Calculated properties

Task: estimate the r²SCAN result for the Ca–Zn antisite pair in trigonal CaZn$_{7}$O$_{8}$ (P3m1) (charge: 0).
Answer: formation energy of a close antisite pair -0.36 eV

Q: What does r²SCAN give for the Ga–Ti antisite pair in Ti$_{2}$GaC MAX phase (charge: 0)?
A: The formation energy of a close antisite pair is 4.50 eV.

Task: estimate the r2SCAN+rVV10 result for the Se–Te antisite pair in triclinic TeSe (P1) (charge: 0).
Answer: formation energy of a close antisite pair 0.04 eV